First-principles data

Formula  Symmetry  Method  Theoretical energy gap [eV]
tetragonal CrTiSbO$_6$  P4$_2$nm, tetragonal  hybrid DFT (HSE06)  3.36
orthorhombic Sr$_3$Ga$_2$Si$_3$  Cmcm, orthorhombic  hybrid DFT (HSE06)  0.00
tetragonal LiFeS$_2$  I$\bar{4}$2d, tetragonal  GW (G₀W₀@HSE06)  3.39
trigonal Ta$_2$CuCS$_2$  P3m1, trigonal  hybrid DFT (HSE06)  0.00